First-principles data

PBE run on trirutile iron tellurate finished: ρ = 5.57 g/cc, energy relative to competing phases = 45 meV per atom, cohesion energy = 4.53 eV per atom
r2SCAN+rVV10 run on MgMnI6 in R3, #146 finished: ρ = 4.96 g/cc, energy relative to competing phases = 71 meV per atom, cohesion energy = 2.44 eV per atom
r2SCAN run on VCoB3 in Cmcm finished: ρ = 6.14 g/cc, energy relative to competing phases = -4 meV per atom, cohesion energy = 6.19 eV per atom, DOS at EF = 0.34 per eV per atom
r2SCAN+rVV10 run on Mg3Sb2 (magnesium antimonide) in P42/nmc, #137 finished: ρ = 3.61 g/cc, energy relative to competing phases = 13 meV per atom, cohesion energy = 2.69 eV per atom; vs experimental value: Mg3Sb2 (P-3m1): density 4.088 g/cm³ (298 K)
r2SCAN run on NaCl-type lanthanum arsenide finished: ρ = 5.96 g/cc, cohesion energy = 5.24 eV per atom; vs experimental value: cohesive energy 1039 kJ/mol (heats of formation)
r2SCAN+rVV10 run on LiF·2H2O in C2 finished: ρ = 1.69 g/cc, cohesion energy = 3.74 eV per atom
r2SCAN+rVV10 run on Cs2AgAuF6 in I4/mmm, #139 finished: ρ = 6.16 g/cc, energy relative to competing phases = 12 meV per atom, cohesion energy = 3.43 eV per atom
r2SCAN+rVV10 run on K2ZnPo2 in Ibam, #72 finished: ρ = 5.02 g/cc, energy relative to competing phases = -54 meV per atom, cohesion energy = 2.53 eV per atom